{"formula": "rhombohedral Rh4AsP", "sg": "#166", "xc": "DFT (r2SCAN)", "plasma frequency [eV]": 6.21, "rms Fermi velocity [×10⁵ m/s]": 8.19, "resistivity times mean free path [×10⁻¹⁶ Ω m²]": 10.6, "lowest plasma frequency [eV]": 5.90, "highest plasma frequency [eV]": 6.36, "resistivity times mean free path along best axis [×10⁻¹⁶ Ω m²]": 10.1}